Simulation summary

| formula | symmetry | functional | result |
|---|---|---|---|
| Cs3SbTe4 | I-43m | r²SCAN+rVV10 | cell volume (Z = 2) 744.0 Å³ |
| monoclinic InSe | - | rev-vdW-DF2 | cell volume 213.6 Å³; number of atoms in the cell 8 |
| Cd2HgS2Se | Cmc21 | SevenNet-l3i5 (machine-learned potential) | cell volume (Z = 4) 665.0 Å³ |
| CsInCl3 | I4/m | HSE06+D3 | cell volume 3120 Å³; number of atoms in the cell 100 |
| PbGeSSe | Pmn21 | PET-OMAD-S (machine-learned potential) | cell volume (8 atoms) 192.6 Å³; volume per atom 24.07 Å³ |
| TaSi | Cmmm | DFT (PBE) | cell volume (4 atoms) 63.49 Å³ |
| NaAuS | P42/ncm | r²SCAN+rVV10 | cell volume 270.4 Å³; number of atoms in the cell 12 |
| BiP3O4F4 | P1 | HSE06+D3(BJ) | cell volume 186.2 Å³; number of formula units Z 1 |
| LaScAl2O6 | P4/mmm | DFT (PBEsol) | cell volume (10 atoms) 100.8 Å³ |
| ZrNbN2 | P-6m2 | DFT (PBE) | cell volume (Z = 1) 45.48 Å³ |
| Sn3C2Ge | Imm2 | MACE-MPA-0 (machine-learned potential) | cell volume (12 atoms) 240.2 Å³ |
| Li2TaNbO6 | R-3 | DFT (PBE) | cell volume (hexagonal axes) 325.7 Å³; number of atoms in the cell 30 |